First-principles data

Calculations on Ca₃Lu₄O₉ in R32, rhombohedral with GGA-PBEsol yield a unit cell volume (hexagonal axes) of 681.8 Å³ and a number of formula units Z of 3.